crystal  space group  theory  result
hexagonal Ba3BiN  P63/mmc  r2SCAN meta-GGA  unit cell volume 344.0 Å³; number of formula units Z 2; volume per atom 34.40 Å³
monoclinic AuPO4  C2/c  r2SCAN meta-GGA  unit cell volume (24 atoms) 338.3 Å³
InN  P63/mmc  MACE-MPA-0 (machine-learned potential)  unit cell volume (Z = 2) 52.61 Å³
CaNiOS  Cmc21  MACE-MPA-0 (machine-learned potential)  unit cell volume (Z = 4) 277.3 Å³
tetragonal TaFeNi2  I4/mmm  PET-OMat-S (machine-learned potential)  unit cell volume (8 atoms) 99.98 Å³; volume per atom 12.50 Å³
KH  Fm-3m  DFT (PBE)  unit cell volume (Z = 4) 184.5 Å³
rhombohedral Pt3TeSe3S2  R3  DFT (PBEsol)  unit cell volume (hexagonal axes) 543.5 Å³; number of atoms in the cell 27; volume per atom 20.13 Å³
Ta2O5  Cm  MACE-MPA-0 (machine-learned potential)  unit cell volume 555.0 Å³; number of atoms in the cell 42